With vdW-DF3-opt1, we obtain for LiYSe2 [No. 123] a volume of the unit cell (Z = 1) of 89.91 Å³.
Calculations on NaLiSb2F12 [No. 166] with DFT-PBE yield a volume of the unit cell (hexagonal axes, 48 atoms) of 830.0 Å³.
With DFT (r2SCAN), we obtain for Cs2MnGaH6 [P-3m1] a volume of the unit cell of 157.2 Å³ and a number of formula units Z of 1.
With DFT-PBEsol, we obtain for CaMg5P4 [P-3m1] a volume of the unit cell (Z = 1) of 201.7 Å³ and a volume per atom of 20.17 Å³.
Calculations on YMnO3 [R-3c] with MACE-MPA-0 (machine-learned potential) yield a volume of the unit cell (hexagonal axes) of 351.9 Å³ and a number of formula units Z of 6.
Calculations on ZnWO3 [C2/m] with r2SCAN+U yield a volume of the unit cell (Z = 4) of 237.6 Å³.
Calculations on MgCu2Sn [Fm-3m] with DFT (r2SCAN) yield a volume of the unit cell (16 atoms) of 254.0 Å³.
With r2SCAN+rVV10, we obtain for BiInSn6Te8 [Fm-3m] a volume of the unit cell (64 atoms) of 2047 Å³.